{"formula": "MoN₃Nb₃", "sg": "#71", "xc": "WC", "remark": "doubtful: it includes the strain energy of another functional's geometry", "E_f [eV/atom]": -1.19}
{"formula": "hafnium zirconium lanthanum titanium oxide glass (Zr/(Hf+Zr+La+Ti) = 0.29, La/(Hf+Zr+La+Ti) = 0.21, Ti/(Hf+Zr+La+Ti) = 0.19)", "xc": "r²SCAN+rVV10", "remark": "a learned potential made the glass", "harmonic cV at 500 K [J/g·K]": 0.431, "harmonic cV at 600 K [J/g·K]": 0.445}
{"formula": "Fe(C₄H₄N₈)(SCN)₂·2H₂O", "sg": "#2", "xc": "r²SCAN+rVV10", "single-axis rms displacement u_rms (Fe, 0 K) [angstrom]": 0.042, "single-axis rms displacement u_rms (C, 0 K) [angstrom]": 0.065, "single-axis rms displacement u_rms (O, 0 K) [angstrom]": 0.069, "single-axis rms displacement u_rms (N, 0 K) [angstrom]": 0.062, "single-axis rms displacement u_rms (H, 0 K) [angstrom]": 0.137, "single-axis rms displacement u_rms (S, 0 K) [angstrom]": 0.066}
{"formula": "MnCo5Ga4", "sg": "P4/mmm", "xc": "r2SCAN", "electric field gradient (EFG) Vzz at manganese nuclei [×10²¹ V/m²]": 1.73, "quadrupole asymmetry parameter for manganese": 0.00, "Mn quadrupolar coupling constant CQ (absolute value) [MHz]": 13.8, "Mn NQR frequency ν_NQR (highest line) [MHz]": 4.15}